Computed values

YSc4In5 (P4/mmm) | r2SCAN | Vzz(Y) -0.19 ×10²¹ V/m² | Y-site field-gradient asymmetry parameter 0.00